DFT results

* MgS (R3m): r2SCAN volume of the conventional unit cell (hexagonal axes, 18 atoms) 408.4 Å³
* In3AlNSb3 (Amm2): HSE06 volume of the conventional unit cell (16 atoms) 446.5 Å³, volume per atom 27.91 Å³
* Cd6S5Se (P-3m1): PBEsol volume of the conventional unit cell (Z = 1) 242.0 Å³
* Cu2C (Cmmm): r2SCAN volume of the conventional unit cell (12 atoms) 132.7 Å³